Simulation summary

1. AgCuBr2 (space group #115): PBE+D4 unit-cell volume (Z = 1) 94.44 Å³
2. SrMgO4 (space group #14): DFT (PBE) unit-cell volume (Z = 2) 150.6 Å³, volume per atom 12.55 Å³
3. VO2(B) (space group #12): PET-OMat-S (machine-learned potential) unit-cell volume (24 atoms) 288.4 Å³, volume per atom 12.02 Å³
4. HgZn6Se7 (space group #160): PET-OMat-S (machine-learned potential) unit-cell volume (hexagonal axes, Z = 3) 1032 Å³, volume per atom 24.57 Å³
5. orthorhombic CoSe2 (space group Pnnm): PET-OMat-S (machine-learned potential) unit-cell volume (6 atoms) 103.9 Å³
6. CuGe3As4 (space group #31): PET-OMat-S (machine-learned potential) unit-cell volume (16 atoms) 379.9 Å³
7. NbCd3 (space group Pm-3m): DFT (PBE) unit-cell volume 80.18 Å³, number of formula units Z 1, volume per atom 20.04 Å³
8. SrInAlSe4 (space group #125): PET-MAD-S 1.6 (machine-learned potential) unit-cell volume (Z = 2) 404.8 Å³, volume per atom 28.91 Å³
9. Li2InAlF6 (space group #173): DFT (r2SCAN) unit-cell volume 292.6 Å³, number of atoms in the cell 20
10. Ti2Si3S (space group Cmcm): DFT (r2SCAN) unit-cell volume (24 atoms) 349.7 Å³, volume per atom 14.57 Å³
11. Cd2MgN2 (space group #139): SevenNet-l3i5 (machine-learned potential) unit-cell volume 156.8 Å³, number of atoms in the cell 10
12. Co2Fe3AlO8 (space group #160): r2SCAN+U unit-cell volume (hexagonal axes) 438.5 Å³, number of formula units Z 3
13. Mo2Ta2S5Te3 (space group #156): rVV10 unit-cell volume (12 atoms) 263.8 Å³, volume per atom 21.98 Å³
14. KBe4As3 (space group #123): DFT (PBEsol) unit-cell volume 136.8 Å³, number of atoms in the cell 8
15. Ag(BF4)2 (space group #12): r2SCAN+rVV10 unit-cell volume 250.6 Å³, number of formula units Z 2, volume per atom 11.39 Å³
16. HfMoN2 (space group P-3m1): DFT (PBE) unit-cell volume (4 atoms) 44.04 Å³
17. TlInI2 (space group #38): HSE06+D3 unit-cell volume 287.8 Å³, number of atoms in the cell 8, volume per atom 35.97 Å³
18. ScCoGe (space group P-62m): DFT (r2SCAN) unit-cell volume (Z = 3) 140.5 Å³
19. Ca3Ge4 (space group P63/m): DFT (r2SCAN) unit-cell volume 996.7 Å³, number of formula units Z 6
20. Ta2PtCoCu2Al2 (space group #115): HSEsol unit-cell volume 110.3 Å³, number of atoms in the cell 8, volume per atom 13.79 Å³
21. BaAgAl3 (space group I4mm): MS1 unit-cell volume (Z = 2) 234.1 Å³
22. thortveitite-type In2Si2O7: r2SCAN+rVV10 unit-cell volume 261.8 Å³, number of atoms in the cell 22
23. COS (space group #160): optPBE-vdW unit-cell volume (hexagonal axes) 194.5 Å³, number of atoms in the cell 9
24. AlSe2 (space group #12): r2SCAN+D3(BJ) unit-cell volume (12 atoms) 267.0 Å³